## Hf₃Zr₂MnGaSb₂ (space group Amm2, orthorhombic)
PET-OMat-S (machine-learned potential) results
Voigt–Reuss–Hill shear modulus: 44.85 GPa
VRH Young's modulus: 117.5 GPa
highest phonon frequency at q = 0 for the cell used in the calculation: 273.8 cm-1
νH: 0.309
aggregate compressional wave velocity VP: 4.157 km s⁻¹
transverse elastic wave velocity in the polycrystal: 2.183 km s⁻¹

## Ga5In2P4Sb3 (space group R3m)
MACE-MPA-0 (machine-learned potential) results
Voigt–Reuss–Hill shear modulus: 21.22 GPa
VRH Young's modulus: 55.99 GPa
elastic stiffness c11: 80.31 GPa
elastic stiffness c12: 32.28 GPa
elastic stiffness c13: 36.13 GPa
elastic stiffness c33: 98.00 GPa

## LiSc₄Co₂ (space group R-3m, rhombohedral), on the lattice of LiSc4Ir2
PET-OMat-S (machine-learned potential) results
Voigt–Reuss–Hill shear modulus: 11.19 GPa
VRH Young's modulus: 31.46 GPa
elastic stiffness c11: 70.80 GPa
elastic stiffness c12: 42.02 GPa
elastic stiffness c13: 53.74 GPa
elastic stiffness c33: 60.32 GPa

## NaAg₃Cl₃Br (space group P4/mmm, tetragonal)
PET-MAD-S 1.6 (machine-learned potential) results
Voigt–Reuss–Hill shear modulus: 10.20 GPa
VRH Young's modulus: 28.28 GPa
highest phonon frequency at q = 0 for the cell used in the calculation: 204.8 cm-1
Na₄Cl₃Br–Ag₄Cl₃Br mixing energy (Pm-3m endmembers as reference): -4.589 meV per atom
νH: 0.386
aggregate compressional wave velocity VP: 3.338 km s⁻¹

## Ag₄PtAu (space group P-3m1, trigonal), 1 + 1 superlattice
EAM (force field) results
Voigt–Reuss–Hill shear modulus: 37.85 GPa
VRH Young's modulus: 103.4 GPa
elastic stiffness c11: 213.7 GPa
elastic stiffness c12: 116.6 GPa
elastic stiffness c13: 85.66 GPa
elastic stiffness c33: 168.0 GPa

## ordered Hf₀.₅Ti₀.₅Se₂ (space group P2₁, monoclinic)
PBEsol results
Voigt–Reuss–Hill shear modulus: 29.91 GPa
VRH Young's modulus: 75.76 GPa
highest phonon frequency at q = 0 for the cell used in the calculation: 267.0 cm-1
HfSe₂–TiSe₂ mixing energy (P21/c endmembers as reference): 11.39 meV per atom
νH: 0.266
aggregate compressional wave velocity VP: 3.641 km s⁻¹

## Ta₆TiRu (space group I4/mmm, tetragonal)
PET-MAD-S 1.6 (machine-learned potential) results
Voigt–Reuss–Hill shear modulus: 57.93 GPa
VRH Young's modulus: 154.4 GPa
elastic stiffness c11: 234.7 GPa
elastic stiffness c12: 112.8 GPa
elastic stiffness c13: 116.4 GPa
elastic stiffness c33: 224.1 GPa

## Li₄IrO₄ (space group I4/m, tetragonal)
HISS results
remark: not the ground state
Voigt–Reuss–Hill shear modulus: 33.50 GPa
VRH Young's modulus: 87.10 GPa
elastic stiffness c11: 100.5 GPa
elastic stiffness c12: 51.77 GPa
elastic stiffness c13: 60.05 GPa
elastic stiffness c33: 111.2 GPa

## GeSiC3 (space group Imm2)
PET-OMat-S (machine-learned potential) results
Voigt–Reuss–Hill shear modulus: 125.3 GPa
VRH Young's modulus: 306.6 GPa
νH: 0.223
aggregate compressional wave velocity VP: 8.868 km s⁻¹
transverse elastic wave velocity in the polycrystal: 5.293 km s⁻¹
θD from the mean sound velocity: 805.4 K

## Fr₂Te₃ (space group Cmc2₁, orthorhombic)
PBEsol results
Voigt–Reuss–Hill shear modulus: 8.21 GPa
VRH Young's modulus: 20.69 GPa
νH: 0.259
aggregate compressional wave velocity VP: 2.012 km s⁻¹
transverse elastic wave velocity in the polycrystal: 1.147 km s⁻¹

## HfTa2MoC4 (space group C2/m)
PET-OMAD-S (machine-learned potential) results
Voigt–Reuss–Hill shear modulus: 150.4 GPa
VRH Young's modulus: 383.7 GPa
νH: 0.276
aggregate compressional wave velocity VP: 6.144 km s⁻¹
transverse elastic wave velocity in the polycrystal: 3.418 km s⁻¹
θD from the mean sound velocity: 509.0 K

## Ca₂SnTe₃ (space group P-3m1, trigonal)
MACE-MPA-0 (machine-learned potential) results
Voigt–Reuss–Hill shear modulus: 23.37 GPa
VRH Young's modulus: 57.85 GPa
elastic stiffness c11: 64.78 GPa
elastic stiffness c12: 17.72 GPa
elastic stiffness c13: 25.96 GPa
elastic stiffness c33: 62.46 GPa

## Mg₂Zn₅O₇ (space group R-3m, rhombohedral)
SevenNet-l3i5 (machine-learned potential) results
Voigt–Reuss–Hill shear modulus: 64.60 GPa
VRH Young's modulus: 171.5 GPa
elastic stiffness c11: 268.0 GPa
elastic stiffness c12: 120.2 GPa
elastic stiffness c13: 107.7 GPa
elastic stiffness c33: 279.2 GPa

## CaFeC (space group P4/nmm, tetragonal)
PET-OMat-S (machine-learned potential) results
Voigt–Reuss–Hill shear modulus: 41.83 GPa
VRH Young's modulus: 95.18 GPa
elastic stiffness c11: 172.2 GPa
elastic stiffness c12: 28.88 GPa
elastic stiffness c13: 9.28 GPa
elastic stiffness c33: 43.17 GPa

## KTlS (space group P2₁/m, monoclinic)
LDA results
Voigt–Reuss–Hill shear modulus: 11.00 GPa
VRH Young's modulus: 28.52 GPa
νH: 0.296
aggregate compressional wave velocity VP: 2.684 km s⁻¹
transverse elastic wave velocity in the polycrystal: 1.445 km s⁻¹

## InB₄Sb₅ (space group Imm2, orthorhombic)
SevenNet-0 (machine-learned potential) results
Voigt–Reuss–Hill shear modulus: 27.71 GPa
VRH Young's modulus: 75.12 GPa
νH: 0.356
empirical Vickers hardness estimate: 4.184 GPa
aggregate compressional wave velocity VP: 4.501 km s⁻¹
transverse elastic wave velocity in the polycrystal: 2.130 km s⁻¹

## MoW (space group P4/mmm), 3 + 3 superlattice
r²SCAN results
remark: doubtful: differences from other cells or methods may come from unequal k-meshes, smearings or other settings
Voigt–Reuss–Hill shear modulus: 133.8 GPa
VRH Young's modulus: 348.8 GPa

## CaZn₂Ag₂ (space group I4/mmm, tetragonal)
PET-OMat-S (machine-learned potential) results
Voigt–Reuss–Hill shear modulus: 8.95 GPa
VRH Young's modulus: 25.34 GPa
elastic stiffness c11: 52.59 GPa
elastic stiffness c12: 46.69 GPa
elastic stiffness c13: 56.87 GPa
elastic stiffness c33: 73.99 GPa

## AgCu₂AsSe₄ (space group P-42m, tetragonal)
MACE-MPA-0 (machine-learned potential) results
Voigt–Reuss–Hill shear modulus: 6.28 GPa
VRH Young's modulus: 13.41 GPa
elastic stiffness c11: 9.69 GPa
elastic stiffness c12: 2.64 GPa
elastic stiffness c13: 1.27 GPa
elastic stiffness c33: 17.73 GPa

## Li₅BiO₅ (space group C2/m, monoclinic)
MACE-MPA-0 (machine-learned potential) results
Voigt–Reuss–Hill shear modulus: 50.81 GPa
VRH Young's modulus: 126.0 GPa
νH: 0.240
aggregate compressional wave velocity VP: 5.814 km s⁻¹
transverse elastic wave velocity in the polycrystal: 3.399 km s⁻¹
θD from the mean sound velocity: 502.9 K

## YInPb₂O₇ (space group Imma, orthorhombic)
PET-OMat-S (machine-learned potential) results
Voigt–Reuss–Hill shear modulus: 54.54 GPa
VRH Young's modulus: 143.9 GPa
νH: 0.319
aggregate compressional wave velocity VP: 5.106 km s⁻¹
transverse elastic wave velocity in the polycrystal: 2.632 km s⁻¹
θD from the mean sound velocity: 364.1 K

## HfTi₂Au₉ (space group P-3m1, trigonal)
MACE-MPA-0 (machine-learned potential) results
Voigt–Reuss–Hill shear modulus: 22.59 GPa
VRH Young's modulus: 64.19 GPa
highest phonon frequency at q = 0 for the cell used in the calculation: 155.0 cm-1
TiAu₃–HfAu₃ mixing energy (Pm-3m endmembers as reference): -3.986 meV per atom
νH: 0.421
aggregate compressional wave velocity VP: 3.244 km s⁻¹

## BaSbBiO₆ (space group P312, trigonal)
PBEsol results
Voigt–Reuss–Hill shear modulus: 35.28 GPa
VRH Young's modulus: 92.70 GPa
elastic stiffness c11: 175.6 GPa
elastic stiffness c12: 91.31 GPa
elastic stiffness c13: 46.74 GPa

## In2SeS (space group P2/m), 1 + 1 superlattice
SevenNet-l3i5 (machine-learned potential) results
remark: doubtful: it relaxed to a cell whose proportions differ from the given one's by over 8%
Voigt–Reuss–Hill shear modulus: 10.90 GPa
VRH Young's modulus: 27.14 GPa
highest phonon frequency at q = 0 for the cell used in the calculation: 289.6 cm-1
νH: 0.245
aggregate compressional wave velocity VP: 2.546 km s⁻¹
transverse elastic wave velocity in the polycrystal: 1.480 km s⁻¹